DFT results

r²SCAN run on VMnRuGe [F-43m] finished: unit cell volume = 200.2 Å³, number of atoms in the cell = 16
LDA run on AuCoCuSn [P3m1] finished: unit cell volume (4 atoms) = 64.50 Å³